Calculated properties

With r2SCAN+U, we obtain for rubidium radium cobalt oxide (RbRa$_{3}$Co$_{4}$O$_{12}$) (Pmm2) a volume of the unit cell (20 atoms) of 281.6 Å³. Calculations on francium yttrium sulfide (Fr$_{3}$YS$_{3}$) (C2/m) with r2SCAN+rVV10 yield a conventional cell volume (Z = 4) of 1154 Å³. With r2SCAN+rVV10, we obtain for Au2Al2Te3Se (C2) a unit cell volume of 450.1 Å³ and a number of atoms in the cell of 16. Calculations on barium tin sulfide (BaSn$_{2}$S$_{3}$) (Cm) with r2SCAN+rVV10 yield a unit cell volume of 326.4 Å³ and a number of atoms in the cell of 12. With DFT-r2SCAN, we obtain for intermetallic HfCoNiIn (F-43m) (remark: doubtful) a unit cell volume (16 atoms) of 245.1 Å³. With DFT-r2SCAN, we obtain for HgCu$_{2}$SiS$_{2}$Se$_{2}$ (Fmm2) a conventional cell volume of 667.4 Å³ and a number of formula units Z of 4. Calculations on intermetallic MnGa$_{3}$ (Pm-3m) with DFT-r2SCAN yield a cell volume of 62.92 Å³ and a number of atoms in the cell of 4. With PET-OMAD-S (machine-learned potential), we obtain for InBGaAl$_{2}$P$_{5}$ (R3m) a volume of the conventional unit cell (hexagonal axes, Z = 3) of 584.0 Å³ and a volume per atom of 19.47 Å³.